Calculated properties

Within PET-OMat-S (machine-learned potential), Ti4CrWAl4 in P4/m is found to have a conventional cell volume of 163.1 Å³ and a number of atoms in the cell of 10.
Within LDA, CeOs<sub>4</sub>P<sub>12</sub> in Im-3, cubic is found to have a conventional cell volume of 513.6 Å³ and a number of formula units Z of 2.
Ge<sub>6</sub>HfSi<sub>5</sub> in P-4m2, tetragonal was studied in PET-OMAD-S (machine-learned potential), where its conventional cell volume (Z = 1) equals 266.4 Å³.
Within PBE, tetragonal BiIO in P4/nmm, tetragonal is found to have a conventional cell volume of 168.9 Å³, a number of atoms in the cell of 6 and a volume per atom of 28.15 Å³.